Computed values

Within GGA-PBEsol, MgLiAs [F-43m] (at 5 GPa) is found to have a harmonic average of the effective mass of holes over crystal directions of 0.298 m_e. cubic perovskite HgCsF3 [Pm-3m] (at 5 GPa) was studied in mBJ (remark: doubtful), where its harmonic average of the effective mass of holes over crystal directions equals 0.862 m_e. Within GGA-PBEsol, GaYN2 [P3m1] (-2.25% biaxial strain in the (11-20) plane) (remark: doubtful) is found to have a harmonic average of the effective mass of holes over crystal directions of 2.177 m_e. ordered ZnIn1.5Ga0.5Te4 [C2] was studied in GGA-PBEsol, where its harmonic average of the effective mass of holes over crystal directions equals 0.177 m_e and its mixing energy relative to ZnIn2Te4 and ZnGa2Te4 in the I-4 structure equals 2.930 meV atom⁻¹. Within WC, bromellite (BeO) (at 12 GPa) is found to have a harmonic average of the effective mass of holes over crystal directions of 0.896 m_e. rock-salt CaS [Fm-3m] was studied in GGA-PBE, where its harmonic average of the effective mass of holes over crystal directions equals 0.509 m_e. calcite CaCO3 [R-3c] (at 20 GPa) was studied in GGA-PBEsol, where its harmonic average of the effective mass of holes over crystal directions equals 2.168 m_e. ZnTe [F-43m] (-0.5% biaxial strain in the (110) plane) was studied in rSCAN, where its harmonic average of the effective mass of holes over crystal directions equals 0.226 m_e, its energy difference ΔE with respect to the unstrained lattice equals 0.623 meV atom⁻¹ and its average in-plane stress (σ_xx + σ_yy)/2 (tensile > 0) equals -0.513 GPa. Measurements on unstrained ZnTe (zincblende, F-43m) find a hole mass of 0.65 m_e.